Calculated properties

Formula  Space group  Functional  Remark  Result
NaCr2S4  P2/m  r²SCAN  -  magnetic moment 5.0 μB/formula unit
RhK$_2$CsO$_2$  I4/mmm  PBEsol  another spin order may be lower  magnetic moment 2.00 μB per formula unit
NiZnSe$_2$  Pmm2  r²SCAN  -  net magnetic moment 0.00 μB per formula unit
MnFe4Al3  P4/mmm  r²SCAN  the magnetic order is undecided  magnetic moment 3.8 μB/formula unit
Ru$_3$Ba$_4$O$_{10}$  Cmce  optB88-vdW  in its own antiferromagnetic order  net moment per formula unit 0.00 μB
C14H12CuN6NiO2  C2/c  r²SCAN+rVV10  -  total spin moment 1.00 μB per formula unit
TiTa2B4  Immm  r²SCAN  -  net magnetic moment 0.00 μB per formula unit
MnScGe  P4/nmm  BEEF-vdW  other calculations of this phase find no net moment  total magnetic moment 2.21 μB/formula unit